Computed values

Q: What does PBE0 give for the Mg-Ti pair (Mg_Al–Ti_Al) in sapphire (Al2O3)?
A: The charge-state transition level (+1/0) referenced to the VBM is 0.69 eV, the charge-state transition level (0/−1) referenced to the VBM is 4.92 eV and the charge-state transition level (−1/−2) referenced to the VBM is 7.19 eV.

Q: What does DFT-HSE06 give for an O vacancy defect in GeHg2O4 (Fddd, no. 70) (remark: further charges may be stable)?
A: The charge-state transition level (+2/0) referenced to the VBM is 1.67 eV and the charge-state transition level (+2/0) under the CBM is 0.62 eV.

Task: estimate the DD-RSH-CAM result for interstitial Y in F3Y (P-3c1, no. 165).
Answer: charge-state transition level (0/−1) referenced to the VBM 11.29 eV and charge-state transition level (0/−1) under the CBM 2.16 eV

Task: estimate the DFT-HSE06 result for Si incorporated on the vanadium sublattice in LiO5TeV (P212121, no. 19).
Answer: charge-state transition level (+1/−1) referenced to the VBM 1.15 eV and charge-state transition level (+1/−1) under the CBM 2.87 eV

Task: estimate the r2SCAN+rVV10 with HSE06 band edges result for Nb incorporated on the Hf sublattice in 1T-HfSe2.
Answer: charge-state transition level (+1/0) referenced to the VBM 0.50 eV, charge-state transition level (+1/0) under the CBM 0.66 eV, charge-state transition level (0/−1) referenced to the VBM 0.81 eV and charge-state transition level (0/−1) under the CBM 0.34 eV

Task: estimate the r2SCAN with HSE06 band edges result for Mg incorporated on the Y sublattice in N6ScY5 (C2/m, no. 12) (on the 4g position, fractional coordinates 0, 0.34, 0).
Answer: charge-state transition level (0/−1) referenced to the VBM 0.00 eV and charge-state transition level (0/−1) under the CBM 1.07 eV

Task: estimate the DD-RSH-CAM result for S vacancy in perovskite BaZrS3 (Pnma) (site 4c at 0.5 0.25 0.56) (remark: further charges may be stable).
Answer: charge-state transition level (+2/+1) referenced to the VBM 1.99 eV, charge-state transition level (+2/+1) under the CBM 0.00 eV, charge-state transition level (+1/0) referenced to the VBM 1.99 eV and charge-state transition level (+1/0) under the CBM 0.00 eV

Q: What does PBE0 give for the W-vacancy pair (W_Hf–v_O) in HfO4Zr (Pc, no. 7) (modeled as an ordered alloy) (remark: some electrons of W_Hf–v_O(-3) may be the host's own; some electrons of W_Hf–v_O(-4) may be the host's own)?
A: The charge-state transition level (−3/−4) referenced to the VBM is 5.56 eV.

Q: What does DD-RSH-CAM give for Zr on Y's site in Y2ZnS4 (Pnma) (site 4a at 0 0 0)?
A: The charge-state transition level (+1/0) referenced to the VBM is 2.80 eV, the charge-state transition level (+1/0) under the CBM is 1.17 eV, the charge-state transition level (0/−1) referenced to the VBM is 3.69 eV and the charge-state transition level (0/−1) under the CBM is 0.28 eV.

Task: estimate the r2SCAN with HSE06 band edges result for an O-on-F antisite defect in FLa3Mo4O16 (P-1, no. 2).
Answer: charge-state transition level (+1/0) referenced to the VBM 1.76 eV, charge-state transition level (+1/0) under the CBM 3.33 eV, charge-state transition level (0/−1) referenced to the VBM 1.91 eV and charge-state transition level (0/−1) under the CBM 3.18 eV

Task: estimate the DFT-r2SCAN result for Al on Mg's site next to a vacancy of O in MgO (Fm-3m) (remark: at or just beyond a band edge in HSE06).
Answer: charge-state transition level (+1/0) referenced to the VBM 5.82 eV

Task: estimate the DFT-HSE06 result for an O vacancy defect in NaO4RhZr (Imma, no. 74) (Wyckoff site 8h, x = 0, y = 0.05, z = 0.25).
Answer: charge-state transition level (+1/0) referenced to the VBM 0.41 eV, charge-state transition level (+1/0) under the CBM 2.67 eV, charge-state transition level (0/−1) referenced to the VBM 1.69 eV, charge-state transition level (0/−1) under the CBM 1.39 eV, charge-state transition level (−1/−2) referenced to the VBM 2.54 eV and charge-state transition level (−1/−2) under the CBM 0.54 eV